Calculated properties

We ran r2SCAN+rVV10 shifted to the HSE06 gap on Li2SrPuBr8 [P-1, no. 2] and found that its calculated absorption onset energy minus bandgap is 0.17 eV, its direct absorption edge (α = 10 μm⁻¹) is 4.40 eV, its coefficient of direct absorption for 589 nm light is 0.93 per μm and its ideal solar conversion efficiency of a 0.5 micron thick PV cell without phonon-assisted absorption is 19.2 %.

We ran r2SCAN shifted to the HSE06 gap on AcFeN2 [P3121, no. 152] and found that its calculated absorption onset energy minus bandgap is 0.22 eV, its direct absorption edge (α = 10 μm⁻¹) is 2.59 eV, its coefficient of direct absorption for 589 nm light is 0.00 per μm and its ideal solar conversion efficiency of a 0.5 micron thick PV cell without phonon-assisted absorption is 9.9 %.

We ran r2SCAN shifted to the HSE06 gap on Na5SrTaP4 [Cc] and found that its calculated absorption onset energy minus bandgap is 0.24 eV, its direct absorption edge (α = 10 μm⁻¹) is 2.51 eV, its coefficient of direct absorption for 589 nm light is 0.00 per μm and its ideal solar conversion efficiency of a 0.5 micron thick PV cell without phonon-assisted absorption is 15.9 %.

When CrPSe3S [C2/m, no. 12] is calculated with r2SCAN+rVV10 shifted to the HSE06 gap, the calculated absorption onset energy minus bandgap is 0.52 eV, the direct absorption edge (α = 10 μm⁻¹) is 2.37 eV, the coefficient of direct absorption for 589 nm light is 4.5 per μm and the ideal solar conversion efficiency of a 0.5 micron thick PV cell without phonon-assisted absorption is 20.6 %.

We ran r2SCAN+rVV10 shifted to the HSE06 gap on Rb2PdMoS4 [Fddd, no. 70] and found that its calculated absorption onset energy minus bandgap is 0.27 eV, its direct absorption edge (α = 10 μm⁻¹) is 1.70 eV, its coefficient of direct absorption for 589 nm light is 18 per μm and its ideal solar conversion efficiency of a 0.5 micron thick PV cell without phonon-assisted absorption is 24.0 %.

We ran r2SCAN shifted to the HSE06 gap on Ba2CuHgO4 [P4/mmm] and found that its calculated absorption onset energy minus bandgap is 0.89 eV, its direct absorption edge (α = 10 μm⁻¹) is 2.51 eV, its coefficient of direct absorption for 589 nm light is 0.00 per μm and its ideal solar conversion efficiency of a 0.5 micron thick PV cell without phonon-assisted absorption is 7.2 %.

When Y2NiCoO6 [R-3, no. 148] is calculated with r2SCAN+U shifted to the HSE06 gap, the calculated absorption onset energy minus bandgap is 0.32 eV, the direct absorption edge (α = 10 μm⁻¹) is 2.25 eV, the coefficient of direct absorption for 589 nm light is 1.9 per μm and the ideal solar conversion efficiency of a 0.5 micron thick PV cell without phonon-assisted absorption is 17.1 %.

We ran r2SCAN+rVV10 shifted to the HSE06 gap on CsNpSnSe3 [P21/m, no. 11] and found that its calculated absorption onset energy minus bandgap is 0.66 eV, its direct absorption edge (α = 10 μm⁻¹) is 2.32 eV, its coefficient of direct absorption for 589 nm light is 4.8 per μm and its ideal solar conversion efficiency of a 0.5 micron thick PV cell without phonon-assisted absorption is 18.4 %.